RhAsSe (P213, no. 198)
functional: HSE06 + SOC
900 K intrinsic carrier concentration: 3.9e+16 per cm³

Sr2VN3 (C2/c, no. 15)
functional: r2SCAN
mass per unit volume: 4.62 g/cm^3